DFT results

Formula; Symmetry; Case; Method; Remark; Result
Sc2CBi; R-3m; -; r2SCAN meta-GGA; -; "elastic constant (C11) 194 GPa; elastic constant (C12) 67.5 GPa; elastic constant (C13) 44.4 GPa; elastic constant (C33) 170 GPa; elastic constant (C44) 34.2 GPa; elastic constant (C14) 4.7 GPa"
YZr2Pd9; P4/mmm; -; r2SCAN meta-GGA; -; "reflectance (450 nm) 65 %; reflectance (550 nm) 63 %; reflectance (633 nm) 59 %; reflectance (650 nm) 58 %"
film of carbon (111) (Fd-3m) on rubidium hexachloroplatinate (111) (Fm-3m); -; -; r2SCAN+rVV10; -; shortest distance across 1.81 Å
SnPtS2Te2; Imm2; +1% uniaxial strain along [010]; GGA-PBEsol; -; volume 25.8 Å³ per atom
Na3Ba2US6; C2/m; -; r2SCAN+rVV10; -; band centre from the valence band top (filled shells, S 3p) -1.67 eV
Sr2TaVO6; I4/mmm; -; r2SCAN+U; -; magnetic moment 0.00 μB per atom
BaSiTeO6; P312; at 600 K; r2SCAN meta-GGA; -; "median free path (heat carriers) 12 nm; median speed (heat carriers) 2.8 km/s; median lifetime (heat carriers) 4.8 ps"
KAgO; No. 139; neodymium substitutional on silver; HSE06 hybrid DFT; "further charges may be stable; 4f levels left out"; "transition level above valence band (+2/+1) 1.62 eV; transition level below conduction band (+2/+1) 1.32 eV; transition level above valence band (+1/0) 2.39 eV; transition level below conduction band (+1/0) 0.55 eV"
BaC2; C2/c; -; r2SCAN meta-GGA; -; "electron mass (at 32° from the normal to the ab plane) 0.39 m_e; electron mass (along b) 0.43 m_e; electron mass (at 32° from a) 1.6 m_e"
alpha-quartz SiO2; P3221; Hf on Si's site next to a vacancy of Si; r2SCAN meta-GGA; "the host may rearrange around Hf_Si–v_Si(-1); Hf_Si–v_Si can rearrange into a lower defect"; transition level above valence band (0/-1) 1.54 eV
L12 titanium trialuminide; Pm-3m; dilute-limit W incorporation; r2SCAN meta-GGA; it replaces Al; "heat of solution at saturation 0.19 eV; change of volume 0.8 Å³ per solute atom"
film of ScAl3N4 (010) (Cm) on platinum (111) (Fm-3m); -; -; r2SCAN+rVV10; this method missed its lab check; "static permittivity of the film's bulk crystal along the normal 9.08; electronic permittivity of the film's bulk crystal along the normal 4.82"
LaTeO4F; C2/m; -; r2SCAN meta-GGA; -; formation energy -2.27 eV per atom
Ru2ZnB2; Cmmm; -; r2SCAN meta-GGA; -; "elastic constant (C44) 85.7 GPa; elastic constant (C55) 133 GPa; elastic constant (C66) 95.7 GPa"
ScWF6; Fm-3m; Nb_W, 1 in 4; GGA-PBEsol; doubtful: a missing or small moment may come from starting with too little spin, or none; substitution energy -3.68 eV
Ca3In2Ga; P-3m1; -; r2SCAN meta-GGA; -; "field gradient Vzz (In) -0.58 ×10²¹ V/m²; field gradient's asymmetry (In) 0.00; quadrupole coupling size (In) 10.8 MHz; highest NQR line (In) 1.80 MHz; field gradient Vzz (Ga) 0.75 ×10²¹ V/m²; field gradient's asymmetry (Ga) 0.00"